Computed values

According to mBEEF, Zn6SSe5 in P3m1 (remark: doubtful: it includes the strain energy of another functional's geometry) has a ΔHf of -0.75 eV/atom.

At the r2SCAN+rVV10 level, BaZr3Se6 in P21/m shows a ΔHf of -1.71 eV/atom.